First-principles data

Compound & Space group & Method & Remark & Result \\
\hline
monoclinic NiSn2Te3 & P2_1/m, #11 & r2SCAN+rVV10 & - & magnetic moment 0.00 μB per formula unit \\
monoclinic B2O3 & C2, #5 & r2SCAN+rVV10 & - & total spin moment per formula unit 0.00 μB \\
tetragonal Mn3PdSn4Y2 & P-4m2, #115 & DFT (r2SCAN) & another spin order may be lower & total magnetic moment per formula unit 12.29 μ_B \\
Hf2VO6 & P-3m1 & HSE03 & another spin order may be lower & magnetic moment 1.00 μB/formula unit \\
NaCa2Mg8Rh4 & I4/mmm & DFT (r2SCAN) & - & total spin moment 0.00 μB/formula unit \\
cubic MnNi2Si & Fm-3m, #225 & DFT (PBE) & - & magnetic moment per formula unit 3.77 μB \\
orthorhombic STl2 & Cmce, #64 & r2SCAN+rVV10 & - & net magnetic moment 0.00 μB/formula unit \\
orthorhombic Al5Co5Rh6 & Pmma, #51 & DFT (PBEsol) & the magnetic order is undecided & net moment 9.25 μB/formula unit \\
monoclinic MnPtTe4 & C2/m, #12 & r2SCAN+rVV10 & - & net moment 0.00 μB/formula unit \\
cubic CrMo2W & F-43m, #216 & PBEsol+SOC & doubtful & magnetic moment 0.20 μB per formula unit \\
ZnBe2Pt2S5 & Imm2 & HSEsol & - & magnetic moment per formula unit 0.00 μB \\
tetragonal AsLa2Li2Sb3 & P4mm, #99 & r2SCAN+rVV10 & - & total magnetic moment 0.00 μB/formula unit \\
tetragonal Pb2Pd2U & I4/mmm, #139 & DFT (PBEsol) & - & magnetic moment 0.00 μB per formula unit \\
Ge4TeSe3 & R-3m & r2SCAN+rVV10 & - & magnetic moment 0.00 μB per formula unit \\
monoclinic Ge3Ni4Sn & Pm, #6 & DFT (r2SCAN) & - & net moment per formula unit 0.00 μB \\
MgThSnBr8 & I-4 & optB86b-vdW & - & magnetic moment per formula unit 0.00 μB \\
Ni7B & R-3 & DFT (r2SCAN) & - & net magnetic moment 2.6 μB per formula unit \\
tetragonal Co6GeSi & P4/mmm, #123 & DFT-LDA & - & magnetic moment 2.73 μB per formula unit \\
monoclinic FeGe2Pd & P2_1/m, #11 & DFT (r2SCAN) & - & total spin moment 0.00 μB/formula unit \\
orthorhombic O2Os & Pbcn, #60 & DFT (r2SCAN) & - & magnetic moment 0.00 μB/formula unit \\
rhombohedral Al2Ba2MnO6 & R-3m, #166 & hybrid DFT (HSE06) & another spin order may be lower & magnetic moment 5.00 μB per formula unit \\
hexagonal Hf4Te5Tl & P-6m2, #187 & r2SCAN+rVV10 & - & total magnetic moment 0.00 μB/formula unit \\
triclinic C6H26As2Mn3N8S6 & P-1, #2 & r2SCAN+rVV10 & - & total spin moment 5.00 μB per formula unit \\
CoCu & P4/mmm & DFT (PBE) & - & total magnetic moment per formula unit 1.66 μB \\